First-principles data

compound  space group  method  result
CdHg₅S₂Te₄  P3m1, trigonal  GGA-PBEsol  conventional cell volume (12 atoms) 375.0 Å³
Pt2Mo-type Ni₂V  -  DFT-LDA  conventional cell volume (Z = 2) 64.04 Å³
N₅Ti₃Y  P6₃/mmc, hexagonal  r²SCAN  conventional cell volume (Z = 2) 205.6 Å³
α-KHF2  I4/mcm  r²SCAN  conventional cell volume 212.2 Å³; number of atoms in the cell 16